Simulation summary

compound  symmetry  theory  result
Ti10Sn6Sb  P-31m  DFT-r2SCAN  field gradient Vzz (Sn) 10.4 ×10²¹ V/m²; field gradient's asymmetry (Sn) 0.65; field gradient Vzz (Sb) -5.16 ×10²¹ V/m²; field gradient's asymmetry (Sb) 0.00; quadrupole coupling size (Sb) 67.7 MHz; highest NQR line (Sb) 20.3 MHz
AgPdSc2  P4/mmm, tetragonal  DFT-r2SCAN  field gradient Vzz (Sc) 0.03 ×10²¹ V/m²; field gradient Vzz (Pd) -0.59 ×10²¹ V/m²; field gradient's asymmetry (Pd) 0.00; quadrupole coupling size (Pd) 9.49 MHz; highest NQR line (Pd) 2.85 MHz; field gradient Vzz (Ag) 0.31 ×10²¹ V/m²
CrFeP2  Pmn21  DFT-r2SCAN  field gradient Vzz (Cr) 1.22 ×10²¹ V/m²; field gradient's asymmetry (Cr) 0.93; quadrupole coupling size (Cr) 4.42 MHz; highest NQR line (Cr) 2.51 MHz; field gradient Vzz (Fe) -3.96 ×10²¹ V/m²; field gradient's asymmetry (Fe) 0.86
Ir2ZrHfCa  I-4m2, tetragonal  DFT-r2SCAN  field gradient Vzz (Ca) 1.47 ×10²¹ V/m²; field gradient's asymmetry (Ca) 0.00; quadrupole coupling size (Ca) 1.45 MHz; highest NQR line (Ca) 0.311 MHz; field gradient Vzz (Hf) 15.9 ×10²¹ V/m²; field gradient's asymmetry (Hf) 0.00
La3N2Br3  Cmcm, orthorhombic  r2SCAN+rVV10  field gradient Vzz (N) -0.75 ×10²¹ V/m²; field gradient's asymmetry (N) 0.83; quadrupole coupling size (N) 0.371 MHz; highest NQR line (N) 0.355 MHz
Ga2SBr2  P21/m  r2SCAN+rVV10  field gradient Vzz (Ga) -16.6 ×10²¹ V/m²; field gradient's asymmetry (Ga) 0.34; quadrupole coupling size (Ga) 68.5 MHz; highest NQR line (Ga) 34.9 MHz; field gradient Vzz (S) -13.0 ×10²¹ V/m²; field gradient's asymmetry (S) 0.45
ULa3Tl3S8  R-3m, rhombohedral  r2SCAN+rVV10  field gradient Vzz (Tl) -6.14 ×10²¹ V/m²; field gradient's asymmetry (Tl) 0.27; field gradient Vzz (La) 8.14 ×10²¹ V/m²; field gradient's asymmetry (La) 0.21; quadrupole coupling size (La) 40.5 MHz; highest NQR line (La) 8.65 MHz
Cu2ScLaGe2  P-3m1, trigonal  DFT-r2SCAN  field gradient Vzz (La) -3.83 ×10²¹ V/m²; field gradient's asymmetry (La) 0.00; quadrupole coupling size (La) 19.1 MHz; highest NQR line (La) 4.09 MHz; field gradient Vzz (Sc) 0.17 ×10²¹ V/m²; field gradient's asymmetry (Sc) 0.00
AuPt4La  F-43m, cubic  DFT-r2SCAN  field gradient Vzz (La) 0.00 ×10²¹ V/m²
ZnPd4La2As3  P-4m2, tetragonal  DFT-r2SCAN  field gradient Vzz (La) -3.13 ×10²¹ V/m²; field gradient's asymmetry (La) 0.54; quadrupole coupling size (La) 15.6 MHz; highest NQR line (La) 3.24 MHz; field gradient Vzz (Zn) -0.27 ×10²¹ V/m²; field gradient's asymmetry (Zn) 0.00
orthorhombic inverse perovskite Ca3GeO  Pnma, orthorhombic  DFT-r2SCAN  field gradient Vzz (Ge) -1.72 ×10²¹ V/m²; field gradient's asymmetry (Ge) 0.80; quadrupole coupling size (Ge) 8.16 MHz; highest NQR line (Ge) 1.29 MHz; field gradient Vzz (O) 0.062 ×10²¹ V/m²; field gradient's asymmetry (O) 0.87
C10H6N2O4S  P-1, triclinic  r2SCAN+rVV10  field gradient Vzz (S) -18.6 ×10²¹ V/m²; field gradient's asymmetry (S) 0.93; quadrupole coupling size (S) 31.3 MHz; highest NQR line (S) 17.7 MHz
CrLuBa2O6  Fm-3m, cubic  r2SCAN+U  field gradient Vzz (Ba) -2.47 ×10²¹ V/m²; field gradient's asymmetry (Ba) 0.00; quadrupole coupling size (Ba) 14.1 MHz; highest NQR line (Ba) 7.05 MHz; field gradient Vzz (Lu) -1.29 ×10²¹ V/m²; field gradient's asymmetry (Lu) 0.00
Ga5PtSc  P4/mmm, tetragonal  DFT-r2SCAN  field gradient Vzz (Sc) -0.54 ×10²¹ V/m²; field gradient's asymmetry (Sc) 0.00; quadrupole coupling size (Sc) 2.85 MHz; highest NQR line (Sc) 0.611 MHz
SnPdSr4  C2/c, monoclinic  DFT-r2SCAN  field gradient Vzz (Pd) 7.31 ×10²¹ V/m²; field gradient's asymmetry (Pd) 0.11; quadrupole coupling size (Pd) 117 MHz; highest NQR line (Pd) 34.9 MHz; field gradient Vzz (Sn) 10.2 ×10²¹ V/m²; field gradient's asymmetry (Sn) 0.10
YRb2Cl5  Pnma, orthorhombic  r2SCAN+rVV10  field gradient Vzz (Rb) 2.15 ×10²¹ V/m²; field gradient's asymmetry (Rb) 0.92; quadrupole coupling size (Rb) 6.94 MHz; highest NQR line (Rb) 3.93 MHz; field gradient Vzz (Y) -4.50 ×10²¹ V/m²; field gradient's asymmetry (Y) 0.09
AgFeHf2  P4/mmm, tetragonal  DFT-r2SCAN  field gradient Vzz (Ag) -4.46 ×10²¹ V/m²; field gradient's asymmetry (Ag) 0.00
CdPbSrO2Br2  Cm, monoclinic  DFT-r2SCAN  field gradient Vzz (Cd) -28.5 ×10²¹ V/m²; field gradient's asymmetry (Cd) 0.10
LaAg8Se6  R-3  DFT-r2SCAN  field gradient Vzz (La) 1.70 ×10²¹ V/m²; field gradient's asymmetry (La) 0.00; quadrupole coupling size (La) 8.47 MHz; highest NQR line (La) 1.82 MHz; field gradient Vzz (Se) -11.0 ×10²¹ V/m²; field gradient's asymmetry (Se) 0.69
Sr8As5Te  I-4, tetragonal  r2SCAN+rVV10  field gradient Vzz (Te) 5.03 ×10²¹ V/m²; field gradient's asymmetry (Te) 0.00
SnIn2AgBa  I4mm, tetragonal  DFT-r2SCAN  field gradient Vzz (In) -8.81 ×10²¹ V/m²; field gradient's asymmetry (In) 0.61; quadrupole coupling size (In) 165 MHz; highest NQR line (In) 26.6 MHz; field gradient Vzz (Sn) -3.75 ×10²¹ V/m²; field gradient's asymmetry (Sn) 0.00
Fe2Ba2OS2F2  I4/mmm, tetragonal  DFT-r2SCAN  field gradient Vzz (O) -4.73 ×10²¹ V/m²; field gradient's asymmetry (O) 0.08; quadrupole coupling size (O) 2.93 MHz; highest NQR line (O) 0.877 MHz; field gradient Vzz (S) -2.72 ×10²¹ V/m²; field gradient's asymmetry (S) 0.00
Tl5NaBr6  C2/m, monoclinic  r2SCAN+rVV10  field gradient Vzz (Na) 0.34 ×10²¹ V/m²; field gradient's asymmetry (Na) 0.13; quadrupole coupling size (Na) 0.860 MHz; highest NQR line (Na) 0.431 MHz
Ga4Ir2NiSr  R-3m, rhombohedral  DFT-r2SCAN  field gradient Vzz (Sr) -0.68 ×10²¹ V/m²; field gradient's asymmetry (Sr) 0.00; quadrupole coupling size (Sr) 4.99 MHz; highest NQR line (Sr) 0.831 MHz; field gradient Vzz (Ni) 1.11 ×10²¹ V/m²; field gradient's asymmetry (Ni) 0.00